First-principles data

Ba₄N₂HCl [R3̄m]; r²SCAN+rVV10 shifted to the HSE06 gap; calculated onset above band gap 0.37 eV; onset of direct absorption at 10 per μm 2.83 eV; direct absorption at 589 nm 0.36 per μm; efficiency of an ideal solar cell 0.5 μm thick by direct absorption 15.3 %
Sc2Ru [I4/mmm]; r2SCAN; resistivity times mean free path along worst axis 243 ×10⁻¹⁶ Ω m²
Sr₂CrPaS₆ [P2₁/c]; r2SCAN; Curie Weiss temperature -38 K
inverse spinel nickel ferrite [Imma], start: r²SCAN; DFT (r²SCAN); band gap of the r2SCAN run from which G0W0 starts 0.73 eV